Calculated properties

| compound | symmetry | system | method | remark | result |
|---|---|---|---|---|---|
| Na2MnNpSe4 | P2/m | - | r2SCAN shifted to the HSE06 gap | - | calculated blueshift of the absorption onset from the bandgap 0.15 eV; direct optical absorption onset E_onset at 10 μm⁻¹ 2.09 eV; direct contribution to the absorption coefficient at 589 nm 11 per μm; maximum theoretical PV efficiency for a 0.5-micrometer-thick absorber (direct absorption only) 25.2 % |
| Ca2BiO2(AsO4) | Cmc21 | at 300 K | r2SCAN | - | median velocity of phonons carrying heat along the best-conducting direction 2.0 km/s; median lifetime of heat-carrying phonons along the direction of highest thermal conductivity 7.1 ps |
| C14H10F2O4S2 | P-1 | - | r2SCAN+rVV10 | - | energy above hull (E_hull) 350 meV atom⁻¹; cohesive energy of the solid 4.98 eV per atom; density 1.74 g/cm^3 |
| Zr3Ni4Ge2Si2 | Immm | (010)-plane biaxial strain: +3% | r2SCAN | - | longest Si–neighbour distance in the first coordination sphere 2.395 Å; (010) out-of-plane strain -2.055 % |
| intermetallic Sr2Pd2Sn | Fdd2 | - | r2SCAN | - | Pd NQCC (absolute value) 187 MHz; frequency of the uppermost Pd NQR line 51.6 MHz; principal EFG component V_zz at the Sn site -3.70 ×10²¹ V/m²; EFG asymmetry parameter η at the Sn site 0.73 |
| intermetallic Ca2Ni3Pt | R-3m | - | r2SCAN | - | modulus of rigidity 50.5 GPa; Young's modulus 132 GPa; Poisson's ratio (μ) 0.31; density 7.84 g/cm^3; bulk modulus of elasticity 113 GPa; universal elastic anisotropy (A_U) 0.17 |
| Na3Ca2BiO6 (sodium calcium bismuth oxide) | Fddd | - | r2SCAN shifted to the HSE06 gap | - | direct optical absorption onset E_onset at 1 μm⁻¹ 3.40 eV; calculated blueshift of the absorption onset from the bandgap 0.05 eV; direct optical absorption onset E_onset at 10 μm⁻¹ 3.74 eV; direct contribution to the absorption coefficient at 589 nm 0.00 per μm; maximum theoretical PV efficiency for a 0.5-micrometer-thick absorber (direct absorption only) 1.7 % |
| orthorhombic Tl2BeF4 (001)/tetragonal CuGaSe2 (110) | - | - | r2SCAN+rVV10 | - | interfacial work of separation 0.375 J m-2; d_min (film–substrate) 1.92 Å; interface dipole barrier -1.04 eV |
| PdCrGeO6 | P42nm | - | r2SCAN | - | principal EFG component V_zz at the Cr site -9.11 ×10²¹ V/m²; EFG asymmetry parameter η at the Cr site 0.23; Cr NQCC (absolute value) 33.0 MHz; frequency of the uppermost Cr NQR line 16.7 MHz; principal EFG component V_zz at the Ge site -2.38 ×10²¹ V/m²; EFG asymmetry parameter η at the Ge site 0.97 |
| scheelite HfGeO4 | - | V_{O}, in the growth limit that most favours this defect | r2SCAN with HSE06 band edges | further charges may be stable | formation energy ΔE_f with the Fermi level at the center of the bandgap 1.60 eV |
| Mo2As3 | C2/m | - | rMS-RPBEl | - | calculated band gap 0.00 eV |
| K3LiHg2F9 (potassium lithium mercury fluoride) | P-3m1 | - | r2SCAN | - | Hg spin moment magnitude (with SOC) 0.17 Bohr magnetons; net spin magnetic moment including spin–orbit interaction 0.97 μB per formula unit |